First-principles data

Q: What does r2SCAN give for Li3ScTi2S6 in P-1?
A: The electric field gradient V_zz at Sc is -0.51 ×10²¹ V/m², the EFG asymmetry (Sc) is 0.81, the absolute value of eQV_zz/h at the scandium nucleus is 2.70 MHz and the highest nuclear quadrupole resonance frequency of scandium is 0.537 MHz.